compound, symmetry, theory, result
CaSc2Pd4Zn, R-3m, DFT-r2SCAN, Ca 3d projected DOS at the Fermi level (states/eV per Ca atom) 0.33; Sc 3d projected DOS at the Fermi level (states/eV per Sc atom) 0.81; Pd 4d projected DOS at the Fermi level (states/eV per Pd atom) 0.15; Zn 3d projected DOS at the Fermi level (states/eV per Zn atom) 0.009
Sr₃Cu₂Au₄, C2/m, DFT-r2SCAN, Sr 4d projected DOS at the Fermi level (states/eV per Sr atom) 0.37; Cu 3d projected DOS at the Fermi level (states/eV per Cu atom) 0.066; Au 5d projected DOS at the Fermi level (states/eV per Au atom) 0.046
Au₂ZrSn, P4/mmm, DFT-r2SCAN, Au 5d projected DOS at the Fermi level (states/eV per Au atom) 0.17; Zr 4d projected DOS at the Fermi level (states/eV per Zr atom) 1.33; Sn 5s projected DOS at the Fermi level (states/eV per Sn atom) 0.037; Sn 5p projected DOS at the Fermi level (states/eV per Sn atom) 0.19
SmMgTl, P6̄2m, DFT-r2SCAN, Sm 5d projected DOS at the Fermi level (states/eV per Sm atom) 0.21; Tl 6s projected DOS at the Fermi level (states/eV per Tl atom) 0.001; Tl 6p projected DOS at the Fermi level (states/eV per Tl atom) 0.064
YAu2Zn9, I41/amd, DFT-r2SCAN, Y 4d projected DOS at the Fermi level (states/eV per Y atom) 0.81; Au 5d projected DOS at the Fermi level (states/eV per Au atom) 0.049; Zn 3d projected DOS at the Fermi level (states/eV per Zn atom) 0.005
KBr₂Cl₆, C2/c, r2SCAN+rVV10, Br 4p projected DOS at the Fermi level (states/eV per Br atom) 0.76; Cl 3p projected DOS at the Fermi level (states/eV per Cl atom) 0.42
Ca2Co2O5, Pbcm, r2SCAN+U, Ca 3d projected DOS at the Fermi level (states/eV per Ca atom) 0.006; Co 3d projected DOS at the Fermi level (states/eV per Co atom) 0.17; O 2p projected DOS at the Fermi level (states/eV per O atom) 0.087
Ca₂Zn₃Ga, Fmmm, DFT-r2SCAN, Ca 3d projected DOS at the Fermi level (states/eV per Ca atom) 0.55; Zn 3d projected DOS at the Fermi level (states/eV per Zn atom) 0.008; Ga 4s projected DOS at the Fermi level (states/eV per Ga atom) 0.024; Ga 4p projected DOS at the Fermi level (states/eV per Ga atom) 0.81
Sc₅In₂, R3̄m, DFT-r2SCAN, Sc 3d projected DOS at the Fermi level (states/eV per Sc atom) 0.91; In 5s projected DOS at the Fermi level (states/eV per In atom) 0.013; In 5p projected DOS at the Fermi level (states/eV per In atom) 0.33
Y3Pt12Sb, P4/mmm, DFT-r2SCAN, Y 4d projected DOS at the Fermi level (states/eV per Y atom) 0.14; Pt 5d projected DOS at the Fermi level (states/eV per Pt atom) 0.58; Sb 5s projected DOS at the Fermi level (states/eV per Sb atom) 0.012; Sb 5p projected DOS at the Fermi level (states/eV per Sb atom) 0.15
Cu₂InGeTe₄, I4̄2m, r2SCAN+rVV10, Te 5p projected DOS at the Fermi level (states/eV per Te atom) 0.58
Ca₈Pt₂Ag, Cm, DFT-r2SCAN, Ca 3d projected DOS at the Fermi level (states/eV per Ca atom) 0.57; Pt 5d projected DOS at the Fermi level (states/eV per Pt atom) 0.095; Ag 4d projected DOS at the Fermi level (states/eV per Ag atom) 0.027